Calculated properties

Li2Hg2TeSe (C2/m) by hybrid DFT (HSE06) => unit cell volume 649.1 Å³, number of atoms in the cell 24
fcc elemental chromium by hybrid DFT (HSE06) => unit cell volume 45.38 Å³, number of atoms in the cell 4